Simulation summary

Within PBEsol, InGaN2 (space group R3m) (+3.6% uniaxial strain along [0001]) is found to have a lowest zone-centre optic mode frequency (negative when imaginary) of 104.4 cm^-1.
layered LiRhO2 (space group R-3m) (+1.6% uniaxial strain along [11-20]) was studied in PET-OMat-S (machine-learned potential), where its lowest zone-centre optic mode frequency (negative when imaginary) equals 104.4 cm^-1.
AlB2-type TaB2 (space group P6/mmm) was studied in PBEsol, where its lowest zone-centre optic mode frequency (negative when imaginary) equals 414.2 cm^-1, its phonon resistivity ρ_ph perpendicular to c at T = 300 K equals 9.556 micro-ohm cm, its c-axis resistivity due to electron-phonon scattering at 300 K equals 9.450 micro-ohm cm, its e-ph coupling constant equals 0.865 and its electronic MFP λ_e (T = 300 K) equals 6.614 nm. Experiment gives it a resistivity of 14 μΩ cm and a resistivity of 14 μΩ cm (298 K, probably sintered sample).
Within LAK, zinc-blende CdTe (space group F-43m) (+1% biaxial strain in the (001) plane) is found to have a lowest zone-centre optic mode frequency (negative when imaginary) of 125.6 cm^-1.
Within PBEsol, NaNCSe (space group R3m) is found to have a lowest zone-centre optic mode frequency (negative when imaginary) of 51.04 cm^-1.
Within PET-MAD-S 1.6 (machine-learned potential), Ge3Si (space group R-3m) is found to have a lowest zone-centre optic mode frequency (negative when imaginary) of 53.10 cm^-1.
CoTi3 (space group P4/mmm) was studied in EAM (force field), where its lowest zone-centre optic mode frequency (negative when imaginary) equals 166.6 cm^-1.
Within PBEsol, lithium arsenide (space group P6_3/mmc) is found to have a lowest zone-centre optic mode frequency (negative when imaginary) of 80.77 cm^-1, an average κ_L at 300 K of 3.053 W/(m K), a lattice thermal conductivity perpendicular to the c axis at 300 K of 3.095 W/(m K), a κ_L along the c axis at 300 K of 2.970 W/(m K) and an orientation-averaged phonon thermal conductivity at 300 K for isotopically pure material of 3.066 W/(m K).
OsSb2 (space group Pnnm) was studied in PBEsol, where its lowest zone-centre optic mode frequency (negative when imaginary) equals 92.90 cm^-1, its average κ_L at 300 K equals 24.89 W/(m K) and its orientation-averaged phonon thermal conductivity at 300 K for isotopically pure material equals 25.53 W/(m K).
AuAgCd2 (space group Fm-3m) was studied in PBEsol, where its lowest zone-centre optic mode frequency (negative when imaginary) equals 84.95 cm^-1.
Within PBEsol, half-Heusler LiCdP (space group F-43m) is found to have a lowest zone-centre optic mode frequency (negative when imaginary) of 212.2 cm^-1.
Within PBEsol, LaLiGe (space group P6_3mc) is found to have a lowest zone-centre optic mode frequency (negative when imaginary) of 75.87 cm^-1.
anti-CdI2-type tantalum hemicarbide (-3.6% biaxial strain in the (0001) plane, other dimensions held) was studied in r²SCAN, where its lowest zone-centre optic mode frequency (negative when imaginary) equals 135.2 cm^-1, its phonon resistivity ρ_ph perpendicular to c at T = 300 K equals 12.59 micro-ohm cm, its c-axis resistivity due to electron-phonon scattering at 300 K equals 11.58 micro-ohm cm, its e-ph coupling constant equals 0.192 and its electronic MFP λ_e (T = 300 K) equals 19.53 nm. Experiment gives unstrained Ta2C (P-3m1) a resistivity of 49 μΩ cm (293 K).
Ti2HfCN2 (space group I4/mmm) was studied in r²SCAN, where its lowest zone-centre optic mode frequency (negative when imaginary) equals 188.3 cm^-1.
TiTaW2 (space group Cmm2) was studied in PBEsol, where its lowest zone-centre optic mode frequency (negative when imaginary) equals 77.51 cm^-1, its e-ph coupling constant equals 1.062 and its electronic MFP λ_e (T = 300 K) equals 3.563 nm.
Within PBEsol, Lu3PbC (space group Pm-3m) (on the lattice of Sc3PbC) is found to have a lowest zone-centre optic mode frequency (negative when imaginary) of 111.5 cm^-1.
Within PET-MAD-S 1.6 (machine-learned potential), PbBe2P2 (space group P-3m1) is found to have a lowest zone-centre optic mode frequency (negative when imaginary) of 41.44 cm^-1.
HfSnC2 (space group P-4m2) was studied in vdW-DF-cx, where its lowest zone-centre optic mode frequency (negative when imaginary) equals 116.8 cm^-1.
NiCuAl (space group P3m1) was studied in PBEsol, where its lowest zone-centre optic mode frequency (negative when imaginary) equals 111.7 cm^-1, its phonon resistivity ρ_ph perpendicular to c at T = 300 K equals 8.871 micro-ohm cm, its c-axis resistivity due to electron-phonon scattering at 300 K equals 6.216 micro-ohm cm, its e-ph coupling constant equals 0.218 and its electronic MFP λ_e (T = 300 K) equals 11.85 nm.
Na2Te (space group Fm-3m) (-0.8% biaxial strain in the (001) plane) was studied in PBEsol, where its lowest zone-centre optic mode frequency (negative when imaginary) equals 140.8 cm^-1, its average κ_L at 300 K equals 3.837 W/(m K), its lattice thermal conductivity perpendicular to the c axis at 300 K equals 3.867 W/(m K), its κ_L along the c axis at 300 K equals 3.776 W/(m K) and its orientation-averaged phonon thermal conductivity at 300 K for isotopically pure material equals 3.877 W/(m K).
Within PBEsol, HfRuN (space group P3m1) is found to have a lowest zone-centre optic mode frequency (negative when imaginary) of 137.2 cm^-1.
Within EAM (force field), Ta2Mo (space group P-3m1) is found to have a lowest zone-centre optic mode frequency (negative when imaginary) of 96.79 cm^-1.
B2 cobalt aluminide (space group Pm-3m) (+1.5% uniaxial strain along [110]) was studied in PBEsol, where its lowest zone-centre optic mode frequency (negative when imaginary) equals 323.2 cm^-1, its e-ph coupling constant equals 0.066 and its electronic MFP λ_e (T = 300 K) equals 61.53 nm.
TiTaCu2 (space group Fm-3m) was studied in PBEsol, where its lowest zone-centre optic mode frequency (negative when imaginary) equals 126.8 cm^-1.